Simulation summary

r2SCAN+rVV10 predicts that RbPd3As2 (Cmcm) has a net magnetic moment of 0.00 μB per formula unit.
r2SCAN meta-GGA gives Cr$_{3}$Ga (Pm-3n) a net magnetic moment of 0.00 μB per formula unit.
vdW-DF2 predicts that L10 FePt (P4/mmm) has a net magnetic moment of 3.29 μB per formula unit.
r2SCAN meta-GGA predicts that Li7Co8AuC32O32 (R3m) has a net magnetic moment of 0.00 μB per formula unit.
r2SCAN meta-GGA predicts that Na$_{3}$PdSb (P2$_{1}$3) has a net magnetic moment of 0.00 μB per formula unit.
r2SCAN meta-GGA gives Mg$_{3}$Co$_{4}$Ge$_{3}$ (P4/nmm) a net magnetic moment of 2.24 μB per formula unit.
r2SCAN meta-GGA predicts that LiMgCoPb (F-43m) (remark: doubtful; another spin order may be lower) has a net magnetic moment of 1.70 μB per formula unit.
HISS gives Co3Ag3Cu (Cm) (remark: another spin order may be lower) a net magnetic moment of 6.40 μB per formula unit.